Simulation summary

We ran r2SCAN on CrPdZr₂ in P4/mmm and found that its E_above_hull is 118 meV atom⁻¹, its cohesion energy is 4.99 eV atom⁻¹, its DOS(EF) is 0.70 per eV per atom, its γ_bare is 6.56 mJ/(mol K²) and its crystal density is 7.79 g/cm3.
When Y3RhPd2 in P4/mmm is calculated with r2SCAN, the E_above_hull is 20 meV atom⁻¹, the cohesion energy is 5.22 eV atom⁻¹, the DOS(EF) is 0.58 per eV per atom, the γ_bare is 8.22 mJ/(mol K²) and the crystal density is 7.71 g/cm3.
When HfIrNi₄ in F4̄3m is calculated with r2SCAN, the E_above_hull is 1 meV atom⁻¹, the cohesion energy is 5.76 eV atom⁻¹, the DOS(EF) is 0.63 per eV per atom, the γ_bare is 8.94 mJ/(mol K²), the crystal density is 13.49 g/cm3 and the formation enthalpy with spin-orbit coupling is -0.418 eV atom⁻¹.
When In₃MgY₄ in I4/mmm is calculated with r2SCAN, the E_above_hull is 49 meV atom⁻¹, the cohesion energy is 3.69 eV atom⁻¹, the DOS(EF) is 0.53 per eV per atom, the γ_bare is 9.92 mJ/(mol K²) and the crystal density is 5.67 g/cm3.
When Li₂S₄ScTi in P2/m is calculated with r2SCAN, the E_above_hull is 24 meV atom⁻¹, the cohesion energy is 4.76 eV atom⁻¹, the DOS(EF) is 0.15 per eV per atom, the γ_bare is 2.80 mJ/(mol K²) and the crystal density is 2.84 g/cm3.
When Ag₂BaSn₃ in P6/mmm is calculated with r2SCAN, the E_above_hull is 80 meV atom⁻¹, the cohesion energy is 3.21 eV atom⁻¹, the DOS(EF) is 0.40 per eV per atom, the γ_bare is 5.64 mJ/(mol K²), the crystal density is 7.26 g/cm3 and the formation enthalpy with spin-orbit coupling is -0.286 eV atom⁻¹.
When InIrMgRh in F4̄3m is calculated with r2SCAN, the E_above_hull is 21 meV atom⁻¹, the cohesion energy is 4.64 eV atom⁻¹, the DOS(EF) is 0.29 per eV per atom, the γ_bare is 2.72 mJ/(mol K²), the crystal density is 11.51 g/cm3 and the formation enthalpy with spin-orbit coupling is -0.454 eV atom⁻¹.
We ran r2SCAN on Ni₂PtV in I4/mmm and found that its E_above_hull is 41 meV atom⁻¹, its cohesion energy is 5.25 eV atom⁻¹, its DOS(EF) is 0.66 per eV per atom, its γ_bare is 6.20 mJ/(mol K²), its crystal density is 12.32 g/cm3 and its formation enthalpy with spin-orbit coupling is -0.339 eV atom⁻¹.
When Al₉Ir₂La in I4₁/amd is calculated with r2SCAN, the E_above_hull is 20 meV atom⁻¹, the cohesion energy is 4.85 eV atom⁻¹, the DOS(EF) is 0.38 per eV per atom, the γ_bare is 10.7 mJ/(mol K²), the crystal density is 6.35 g/cm3 and the formation enthalpy with spin-orbit coupling is -0.637 eV atom⁻¹.
When CaGa₂NiRu in I4̄m2 is calculated with r2SCAN, the E_above_hull is 21 meV atom⁻¹, the cohesion energy is 4.17 eV atom⁻¹, the DOS(EF) is 0.25 per eV per atom, the γ_bare is 3.00 mJ/(mol K²) and the crystal density is 6.45 g/cm3.
We ran r2SCAN on AuPt₂Sc in I4̄m2 and found that its E_above_hull is 80 meV atom⁻¹, its cohesion energy is 5.61 eV atom⁻¹, its DOS(EF) is 0.26 per eV per atom, its γ_bare is 2.44 mJ/(mol K²), its crystal density is 15.9 g/cm3 and its formation enthalpy with spin-orbit coupling is -0.891 eV atom⁻¹.
We ran r2SCAN on AsBaO₆Pd in P312 and found that its E_above_hull is 111 meV atom⁻¹, its cohesion energy is 4.33 eV atom⁻¹, its DOS(EF) is 0.25 per eV per atom, its γ_bare is 5.22 mJ/(mol K²) and its crystal density is 5.32 g/cm3.
We ran r2SCAN on Ta5Ru6Ge in Immm and found that its E_above_hull is 24 meV atom⁻¹, its cohesion energy is 7.20 eV atom⁻¹, its DOS(EF) is 0.78 per eV per atom, its γ_bare is 22.1 mJ/(mol K²), its crystal density is 14.3 g/cm3 and its formation enthalpy with spin-orbit coupling is -0.419 eV atom⁻¹.
When Cs2RhBr6 in Fm-3m is calculated with r2SCAN+rVV10, the E_above_hull is 20 meV atom⁻¹, the cohesion energy is 3.01 eV atom⁻¹, the DOS(EF) is 0.46 per eV per atom, the γ_bare is 9.72 mJ/(mol K²) and the crystal density is 4.82 g/cm3.
When Au₂In₃PtSc₂Y in Amm2 is calculated with r2SCAN, the E_above_hull is 8 meV atom⁻¹, the cohesion energy is 4.42 eV atom⁻¹, the DOS(EF) is 0.43 per eV per atom, the γ_bare is 9.09 mJ/(mol K²), the crystal density is 9.82 g/cm3 and the formation enthalpy with spin-orbit coupling is -0.893 eV atom⁻¹.
We ran r2SCAN on AsVZr in Pnma and found that its E_above_hull is 6 meV atom⁻¹, its cohesion energy is 5.38 eV atom⁻¹, its DOS(EF) is 0.26 per eV per atom, its γ_bare is 1.80 mJ/(mol K²) and its crystal density is 7.20 g/cm3.
We ran r2SCAN on LaO₂Y in R3̄m and found that its E_above_hull is 120 meV atom⁻¹, its cohesion energy is 6.50 eV atom⁻¹, its DOS(EF) is 0.15 per eV per atom, its γ_bare is 1.44 mJ/(mol K²) and its crystal density is 5.15 g/cm3.
We ran r2SCAN+rVV10 on LiPaSe₄Zr in Imma and found that its E_above_hull is 71 meV atom⁻¹, its cohesion energy is 5.14 eV atom⁻¹, its DOS(EF) is 0.43 per eV per atom, its γ_bare is 7.07 mJ/(mol K²), its crystal density is 5.89 g/cm3 and its formation enthalpy with spin-orbit coupling is -1.533 eV atom⁻¹.
When CaCuMg in P2₁/c is calculated with r2SCAN, the E_above_hull is 17 meV atom⁻¹, the cohesion energy is 2.67 eV atom⁻¹, the DOS(EF) is 0.51 per eV per atom, the γ_bare is 3.57 mJ/(mol K²) and the crystal density is 3.08 g/cm3.
As measured, WN (P-6m2) has a density of 15940 kg/m³ (hexagonal) and a formation enthalpy of -24.5 kJ/mol, or -0.127 eV/atom (δ, WC-type, 298 K). When WC-type tungsten mononitride (WN) is calculated with r2SCAN, the E_above_hull is 326 meV atom⁻¹, the cohesion energy is 6.53 eV atom⁻¹, the DOS(EF) is 0.49 per eV per atom, the γ_bare is 2.32 mJ/(mol K²), the crystal density is 16.13 g/cm3 and the formation enthalpy with spin-orbit coupling is -0.130 eV atom⁻¹.
When MoP₂ (molybdenum diphosphide) in C2/m is calculated with r2SCAN, the E_above_hull is 35 meV atom⁻¹, the cohesion energy is 4.66 eV atom⁻¹, the DOS(EF) is 0.22 per eV per atom, the γ_bare is 1.53 mJ/(mol K²) and the crystal density is 5.97 g/cm3.
We ran r2SCAN on CaGa₄Ru in Pmma and found that its E_above_hull is 82 meV atom⁻¹, its cohesion energy is 3.73 eV atom⁻¹, its DOS(EF) is 0.47 per eV per atom, its γ_bare is 6.60 mJ/(mol K²) and its crystal density is 6.35 g/cm3.
When Au₅Ca₄Ge₂ in P2/m is calculated with r2SCAN, the E_above_hull is 91 meV atom⁻¹, the cohesion energy is 3.73 eV atom⁻¹, the DOS(EF) is 0.40 per eV per atom, the γ_bare is 10.3 mJ/(mol K²), the crystal density is 8.64 g/cm3 and the formation enthalpy with spin-orbit coupling is -0.714 eV atom⁻¹.
When Mg4RuIrSn2 in P-6m2 is calculated with r2SCAN, the E_above_hull is 21 meV atom⁻¹, the cohesion energy is 3.66 eV atom⁻¹, the DOS(EF) is 0.61 per eV per atom, the γ_bare is 11.52 mJ/(mol K²), the crystal density is 6.77 g/cm3 and the formation enthalpy with spin-orbit coupling is -0.305 eV atom⁻¹.